DFT results

According to r²SCAN+U, Cs2NaMoF6 (Fm-3m) has a molybdenum site moment of 1.76 μ_B and a fluorine site moment of 0.03 μ_B.

At the r2SCAN level, KPt2 (Fd-3m) shows a calculated band-gap energy of 0.0 eV.

At the r2SCAN level, LaNiSi3 (I4mm) shows a ⟨q_Bader⟩(La) of 1.50 e, a ⟨q_Bader⟩(Ni) of -0.74 e and a ⟨q_Bader⟩(Si) of -0.25 e.

According to r2SCAN, Cu3SbTe3S (Cm) has a volume per atom of 26 Å3/atom.